Computed values

1. ZnBaGe [P63/mmc]: DFT (r2SCAN) bare conduction-electron plasma energy Ep 1.57 eV, smallest principal value of unscreened ħω_p 0.89 eV, energy of the lowest-lying plasmon 10.62 eV, LSPR quality factor −ε′/ε″ (λ = 633 nm) 0.04, total solar absorptance of an opaque surface 56 %, daylight transmittance of a 10 nm film 42 %
2. Hf3Rh4 [R-3]: DFT (r2SCAN) bare conduction-electron plasma energy Ep 2.66 eV, smallest principal value of unscreened ħω_p 2.61 eV, energy of the lowest-lying plasmon 11.56 eV, total solar absorptance of an opaque surface 45 %, daylight transmittance of a 10 nm film 27 %, energy width ΔE of the hyperbolic window 0.00 eV
3. InRh2Zr2 [P4/mbm]: DFT (r2SCAN) bare conduction-electron plasma energy Ep 3.99 eV, smallest principal value of unscreened ħω_p 3.84 eV, energy of the lowest-lying plasmon 13.67 eV, total solar absorptance of an opaque surface 41 %, daylight transmittance of a 10 nm film 22 %, energy width ΔE of the hyperbolic window 0.00 eV
4. SnIn2Y [P4/mmm]: DFT (r2SCAN) bare conduction-electron plasma energy Ep 6.77 eV, smallest principal value of unscreened ħω_p 6.66 eV, energy of the lowest-lying plasmon 12.72 eV, LSPR quality factor −ε′/ε″ (λ = 633 nm) 0.49, total solar absorptance of an opaque surface 26 %, daylight transmittance of a 10 nm film 17 %
5. AlGa4Zn5 [Pmmn]: DFT (r2SCAN) bare conduction-electron plasma energy Ep 6.32 eV, smallest principal value of unscreened ħω_p 5.82 eV, energy of the lowest-lying plasmon 13.51 eV, LSPR quality factor −ε′/ε″ (λ = 633 nm) 1.4, total solar absorptance of an opaque surface 15 %, daylight transmittance of a 10 nm film 10 %
6. Zn3Au3Cu2 [P-62m]: DFT (r2SCAN) bare conduction-electron plasma energy Ep 7.00 eV, smallest principal value of unscreened ħω_p 6.46 eV, energy of the lowest-lying plasmon 11.19 eV, LSPR quality factor −ε′/ε″ (λ = 633 nm) 0.97, total solar absorptance of an opaque surface 25 %, daylight transmittance of a 10 nm film 33 %
7. Au5Eu [P6/mmm]: DFT (r2SCAN) bare conduction-electron plasma energy Ep 5.80 eV, smallest principal value of unscreened ħω_p 4.59 eV, LSPR quality factor −ε′/ε″ (λ = 633 nm) 0.45, total solar absorptance of an opaque surface 33 %, daylight transmittance of a 10 nm film 40 %, energy width ΔE of the hyperbolic window 0.00 eV
8. La2Ni4ZnAs3 [P-4m2]: DFT (r2SCAN) bare conduction-electron plasma energy Ep 3.53 eV, smallest principal value of unscreened ħω_p 2.82 eV, energy of the lowest-lying plasmon 14.74 eV, total solar absorptance of an opaque surface 49 %, daylight transmittance of a 10 nm film 32 %, energy width ΔE of the hyperbolic window 0.00 eV
9. Pd2Mg2Y [I4/mmm]: DFT (r2SCAN) bare conduction-electron plasma energy Ep 5.33 eV, smallest principal value of unscreened ħω_p 5.23 eV, energy of the lowest-lying plasmon 9.57 eV, LSPR quality factor −ε′/ε″ (λ = 633 nm) 1.4, total solar absorptance of an opaque surface 29 %, daylight transmittance of a 10 nm film 43 %
10. Rh2AcSi [Cmcm]: DFT (r2SCAN) bare conduction-electron plasma energy Ep 3.23 eV, smallest principal value of unscreened ħω_p 2.42 eV, energy of the lowest-lying plasmon 12.34 eV, total solar absorptance of an opaque surface 45 %, daylight transmittance of a 10 nm film 25 %, energy width ΔE of the hyperbolic window 0.00 eV
11. AlPt6Nb [P4/mmm]: DFT (r2SCAN) bare conduction-electron plasma energy Ep 2.09 eV, total solar absorptance of an opaque surface 41 %, daylight transmittance of a 10 nm film 11 %, energy width ΔE of the hyperbolic window 0.00 eV, interband ε2 averaged over 800–2500 nm 36
12. Sn6As2TeSe3 [C2/m]: r2SCAN+rVV10 bare conduction-electron plasma energy Ep 4.30 eV, smallest principal value of unscreened ħω_p 3.83 eV, energy of the lowest-lying plasmon 0.93 eV, transparency bandwidth above the plasmon resonance 0.00 eV, LSPR quality factor −ε′/ε″ (λ = 633 nm) 0.12, total solar absorptance of an opaque surface 36 %
13. AuCoMn2 [P4/mmm]: DFT (r2SCAN) bare conduction-electron plasma energy Ep 4.00 eV, smallest principal value of unscreened ħω_p 1.90 eV, energy of the lowest-lying plasmon 12.51 eV, total solar absorptance of an opaque surface 42 %, daylight transmittance of a 10 nm film 23 %, energy width ΔE of the hyperbolic window 0.15 eV
14. Pt2RhY [P4/mmm]: DFT (r2SCAN) bare conduction-electron plasma energy Ep 5.59 eV, smallest principal value of unscreened ħω_p 5.49 eV, energy of the lowest-lying plasmon 13.01 eV, LSPR quality factor −ε′/ε″ (λ = 633 nm) 0.23, total solar absorptance of an opaque surface 40 %, daylight transmittance of a 10 nm film 26 %
15. Al3PdBa [I4mm]: DFT (r2SCAN) bare conduction-electron plasma energy Ep 4.85 eV, smallest principal value of unscreened ħω_p 4.36 eV, energy of the lowest-lying plasmon 11.73 eV, LSPR quality factor −ε′/ε″ (λ = 633 nm) 0.78, total solar absorptance of an opaque surface 36 %, daylight transmittance of a 10 nm film 33 %
16. NiGe2 [Cmce]: DFT (r2SCAN) bare conduction-electron plasma energy Ep 5.27 eV, smallest principal value of unscreened ħω_p 3.83 eV, energy of the lowest-lying plasmon 18.43 eV, total solar absorptance of an opaque surface 39 %, daylight transmittance of a 10 nm film 15 %, energy width ΔE of the hyperbolic window 0.00 eV
17. Ir5TiSc2B2 [P4/mbm]: DFT (r2SCAN) bare conduction-electron plasma energy Ep 3.46 eV, smallest principal value of unscreened ħω_p 0.86 eV, energy of the lowest-lying plasmon 21.55 eV, total solar absorptance of an opaque surface 47 %, daylight transmittance of a 10 nm film 19 %, energy width ΔE of the hyperbolic window 0.56 eV
18. Zn2Pt3Hf [P-3m1]: DFT (r2SCAN) bare conduction-electron plasma energy Ep 4.92 eV, smallest principal value of unscreened ħω_p 3.71 eV, energy of the lowest-lying plasmon 13.88 eV, LSPR quality factor −ε′/ε″ (λ = 633 nm) 0.67, total solar absorptance of an opaque surface 34 %, daylight transmittance of a 10 nm film 41 %
19. Al11CuY [C2/m]: DFT (r2SCAN) bare conduction-electron plasma energy Ep 6.63 eV, smallest principal value of unscreened ħω_p 5.96 eV, energy of the lowest-lying plasmon 15.37 eV, LSPR quality factor −ε′/ε″ (λ = 633 nm) 1.1, total solar absorptance of an opaque surface 17 %, daylight transmittance of a 10 nm film 11 %
20. CuPd2Y2 [C2/m]: DFT (r2SCAN) bare conduction-electron plasma energy Ep 3.61 eV, smallest principal value of unscreened ħω_p 3.21 eV, energy of the lowest-lying plasmon 10.86 eV, LSPR quality factor −ε′/ε″ (λ = 633 nm) 0.17, total solar absorptance of an opaque surface 42 %, daylight transmittance of a 10 nm film 32 %
21. RhNi2Nb2 [P4/mbm]: DFT (r2SCAN) bare conduction-electron plasma energy Ep 3.42 eV, smallest principal value of unscreened ħω_p 2.89 eV, energy of the lowest-lying plasmon 15.30 eV, total solar absorptance of an opaque surface 42 %, daylight transmittance of a 10 nm film 15 %, energy width ΔE of the hyperbolic window 0.00 eV
22. YCu2Zn3 [P6/mmm]: DFT (r2SCAN) bare conduction-electron plasma energy Ep 5.69 eV, smallest principal value of unscreened ħω_p 5.31 eV, energy of the lowest-lying plasmon 12.60 eV, LSPR quality factor −ε′/ε″ (λ = 633 nm) 1.3, total solar absorptance of an opaque surface 31 %, daylight transmittance of a 10 nm film 48 %
23. ZnFe2Cr [Cmm2]: DFT (r2SCAN) bare conduction-electron plasma energy Ep 4.14 eV, smallest principal value of unscreened ħω_p 2.62 eV, energy of the lowest-lying plasmon 16.08 eV, LSPR quality factor −ε′/ε″ (λ = 633 nm) 0.08, total solar absorptance of an opaque surface 37 %, daylight transmittance of a 10 nm film 18 %
24. TiNb2C3 [C2/m]: DFT (r2SCAN) bare conduction-electron plasma energy Ep 5.80 eV, smallest principal value of unscreened ħω_p 5.45 eV, energy of the lowest-lying plasmon 23.41 eV, total solar absorptance of an opaque surface 45 %, daylight transmittance of a 10 nm film 43 %, energy width ΔE of the hyperbolic window 0.00 eV
25. In7Pd2Sc [I4/mmm]: DFT (r2SCAN) bare conduction-electron plasma energy Ep 5.12 eV, smallest principal value of unscreened ħω_p 4.09 eV, energy of the lowest-lying plasmon 12.01 eV, LSPR quality factor −ε′/ε″ (λ = 633 nm) 0.37, total solar absorptance of an opaque surface 33 %, daylight transmittance of a 10 nm film 16 %
26. MgGaAl14 [Amm2]: DFT (r2SCAN) bare conduction-electron plasma energy Ep 9.38 eV, smallest principal value of unscreened ħω_p 9.02 eV, energy of the lowest-lying plasmon 15.42 eV, LSPR quality factor −ε′/ε″ (λ = 633 nm) 3.5, total solar absorptance of an opaque surface 7 %, daylight transmittance of a 10 nm film 8 %
27. Ti2GeSi [P21/m]: DFT (r2SCAN) bare conduction-electron plasma energy Ep 2.31 eV, smallest principal value of unscreened ħω_p 2.17 eV, energy of the lowest-lying plasmon 18.59 eV, total solar absorptance of an opaque surface 46 %, daylight transmittance of a 10 nm film 27 %, energy width ΔE of the hyperbolic window 0.00 eV
28. PdNb2Si2 [C2/m]: DFT (r2SCAN) bare conduction-electron plasma energy Ep 2.26 eV, smallest principal value of unscreened ħω_p 1.94 eV, energy of the lowest-lying plasmon 20.11 eV, total solar absorptance of an opaque surface 45 %, daylight transmittance of a 10 nm film 22 %, energy width ΔE of the hyperbolic window 0.00 eV
29. Ca2PdAu [P21/m]: DFT (r2SCAN) bare conduction-electron plasma energy Ep 4.31 eV, smallest principal value of unscreened ħω_p 3.45 eV, energy of the lowest-lying plasmon 8.50 eV, LSPR quality factor −ε′/ε″ (λ = 633 nm) 0.30, total solar absorptance of an opaque surface 44 %, daylight transmittance of a 10 nm film 35 %
30. Pt4Mg3Ge4 [Immm]: DFT (r2SCAN) bare conduction-electron plasma energy Ep 4.89 eV, smallest principal value of unscreened ħω_p 4.26 eV, energy of the lowest-lying plasmon 18.05 eV, LSPR quality factor −ε′/ε″ (λ = 633 nm) 0.21, total solar absorptance of an opaque surface 38 %, daylight transmittance of a 10 nm film 25 %
31. TiAl [Pmma]: DFT (r2SCAN) bare conduction-electron plasma energy Ep 3.09 eV, smallest principal value of unscreened ħω_p 2.55 eV, energy of the lowest-lying plasmon 16.24 eV, total solar absorptance of an opaque surface 45 %, daylight transmittance of a 10 nm film 22 %, energy width ΔE of the hyperbolic window 0.00 eV
32. In2RhZr6 [P-62m]: DFT (r2SCAN) bare conduction-electron plasma energy Ep 3.35 eV, smallest principal value of unscreened ħω_p 2.00 eV, energy of the lowest-lying plasmon 15.17 eV, total solar absorptance of an opaque surface 44 %, daylight transmittance of a 10 nm film 25 %, energy width ΔE of the hyperbolic window 0.00 eV